DFT results

Task: estimate the r2SCAN+rVV10 with HSE06 band edges result for R-3m Ca2AsI(0001) on R-3m Bi2Te3(0001).
Answer: valence offset (film less substrate) 0.134 eV and conduction offset (film less substrate) 1.98 eV